* BaCmCl₅ (C2/c): r²SCAN+rVV10 Cm magnetic moment 6.72 μ_B